Computed values

Crystal & Symmetry & Theory & Result \\
\hline
CsCmS$_4$ & P4/nbm, #125 & r2SCAN+rVV10 & mean Bader basin volume (Cs) 37.0 Å³; mean Bader basin volume (Cm) 18.8 Å³; mean Bader basin volume (S) 24.8 Å³ \\
NbZr & Pmmn, #59 & r2SCAN meta-GGA & mean Bader basin volume (Zr) 20.0 Å³; mean Bader basin volume (Nb) 21.2 Å³ \\
PmPr$_2$Rb$_3$O$_6$ & C2/m, #12 & r2SCAN meta-GGA & mean Bader basin volume (Rb) 24.6 Å³; mean Bader basin volume (Pr) 18.1 Å³; mean Bader basin volume (Pm) 16.8 Å³; mean Bader basin volume (O) 17.0 Å³ \\
BiAg$_2$SbTe$_4$ & I-4m2, #119 & r2SCAN+rVV10 & mean Bader basin volume (Ag) 21.4 Å³; mean Bader basin volume (Bi) 25.9 Å³; mean Bader basin volume (Sb) 25.8 Å³; mean Bader basin volume (Te) 33.4 Å³ \\